DFT results

Within PET-OMat-S (machine-learned potential), Co10RhRu5 [C222, No. 21] (remark: without LO-TO splitting) is found to have a highest phonon wavenumber at q = 0 (without LO–TO splitting) of 245 1/cm.

C54-TiSi2 (under uniaxial strain of +2.4% in the [100] direction, other dimensions fixed) was studied in r2SCAN meta-GGA (remark: without LO-TO splitting), where its highest phonon wavenumber at q = 0 (without LO–TO splitting) equals 424 1/cm.

Ca5P3H [P63/mcm] was studied in r2SCAN meta-GGA (remark: without LO-TO splitting), where its highest phonon wavenumber at q = 0 (without LO–TO splitting) equals 704 1/cm.

Within DFT (PBEsol), TlCaO6Br [P312, No. 149] (with the lattice vectors of CaTlO6I) (remark: without LO-TO splitting) is found to have a highest phonon wavenumber at q = 0 (without LO–TO splitting) of 601 1/cm.